formula  symmetry  functional  remark  result
Na7Co2O6  C2/c  r2SCAN+U  -  net moment per formula unit 1.00 μB
Sr10Sb2Te7  I-4m2  r2SCAN+rVV10  -  total magnetic moment 0.00 μB per formula unit
SrThSb  I4/mmm  r2SCAN+rVV10  -  net moment m per formula unit 0.00 μ_B
Pd2Se  Pnma  r²SCAN  -  total magnetic moment per formula unit 0.00 μB
Rb4RhO5  I4  r²SCAN  -  net moment 0.00 μB/formula unit
Ce3Ga3Ge2O10S3  P-62c  rev-vdW-DF2  -  total magnetic moment 3.00 μB per formula unit
IrRh5Co8  C2  HSE  another spin order may be lower  magnetic moment 22.34 μB per formula unit
Ba2Gd5H12  I4/mmm  r²SCAN  -  magnetic moment per formula unit 22.17 μB
LaMnSb2  P4/nmm  r²SCAN  the magnetic order is undecided  magnetic moment per formula unit 0.00 μB
V2Mn4Al3  P-3m1  r²SCAN  -  total magnetic moment per formula unit 0.00 μB
Na4Ga3Ti3O12I  P-43n  r²SCAN  -  net moment per formula unit 0.00 μB
Pd2Sb  Cmc21  GGA-PBEsol  -  total spin moment 0.00 μB/formula unit
MgNi2In2Sn  R3m  r²SCAN  -  total magnetic moment per formula unit 0.00 μB
AlSeF7  P1  r²SCAN  -  net moment 0.00 μB/formula unit
PbOsO3  Fd-3m  r²SCAN  -  net moment m per formula unit 0.00 μ_B
Ca2MnTiO6  P21/c  r2SCAN+U  -  total spin moment per formula unit 0.00 μB